Calculations on GeWO5 [P-1] with PET-MAD, harmonic, at constant volume, on a structure that the potential relaxed and DFT didn't yield a harmonic heat capacity at 298 K by a learned potential of 124.6 J/(mol K). Calculations on LaRhAsO [P4/nmm] with PBEsol+DMFT yield an electronic heat capacity coefficient γ of 8.140 mJ/(mol K²). With r2SCAN+U, we obtain for Fe2CaSi4O12 [C2, no. 5] a vibrational entropy (50 K) of 10 J/(mol K), a vibrational entropy (100 K) of 51 J/(mol K), a vibrational entropy (200 K) of 167 J/(mol K), a vibrational entropy (298 K) of 276 J/(mol K), a vibrational entropy (600 K) of 530 J/(mol K) and a vibrational entropy (1000 K) of 752 J/(mol K). With harmonic phonons in HSE06 (as a correction to r2SCAN's), we obtain for Al5O9B [Cmc2_1, no. 36] a vibrational entropy at 298 K by HSE06 of 174 J/(mol K), a harmonic heat capacity at 298 K by HSE06 of 226 J/(mol K), a ratio of the lowest phonon gap's upper edge to its lower (1 if there is no gap) by HSE06 of 1.08, a highest phonon at Γ without the LO shift by HSE06 of 1426 cm⁻¹, a most imaginary phonon (negative, or 0 if there is none) by HSE06 of 0 cm⁻¹ and a lowest optical phonon at Γ (negative if imaginary) by HSE06 of 125 cm⁻¹. With DFT (r2SCAN), we obtain for rubidium lithium oxide (RbLiO) [Pnma, no. 62] a vibrational entropy (50 K) of 12.9 J/(mol K), a vibrational entropy (100 K) of 32.1 J/(mol K), a vibrational entropy (200 K) of 62.1 J/(mol K), a vibrational entropy (298 K) of 84.9 J/(mol K), a vibrational entropy (600 K) of 131.7 J/(mol K) and a vibrational entropy (1000 K) of 168.9 J/(mol K). With DFT (r2SCAN), we obtain for Rh2NiSn [I4/mmm] an energy above hull of 0.0 meV/atom, a cohesive energy of 4.99 eV/atom, a states at Fermi level of 0.66 per eV per atom, an unenhanced Sommerfeld coefficient of 6.24 mJ/(mol K²), a density of 11 g/cm³ and a formation energy with spin-orbit coupling of -0.284 eV/atom. With PBEsol+DMFT, we obtain for calcium titanium nitride (Ca3TiN3) [Cmcm, no. 63] an electronic heat capacity coefficient γ of 4.389 mJ/(mol K²). Calculations on barium hafnium nitride (BaHf3N4) [P6_3/mmc, no. 194] with DFT (r2SCAN) yield an energy above hull of 64 meV/atom, a cohesive energy of 6.72 eV/atom, a states at Fermi level of 0.25 per eV per atom, an unenhanced Sommerfeld coefficient of 4.80 mJ/(mol K²), a density of 11.24 g/cm³ and a formation energy with spin-orbit coupling of -1.678 eV/atom.